Simulation summary

ZrNbP [Pnma] by r2SCAN meta-GGA => shear modulus 107 GPa, Young's modulus 268 GPa, Poisson ratio 0.25, density 6.97 g/cm³, hydrostatic bulk modulus 180 GPa, universal anisotropy index 0.25
SrPd6Ge4 [P-6m2] by r2SCAN meta-GGA => shear modulus 40.1 GPa, Young's modulus 110 GPa, Poisson ratio 0.37, density 9.14 g/cm³, hydrostatic bulk modulus 135 GPa, universal anisotropy index 0.22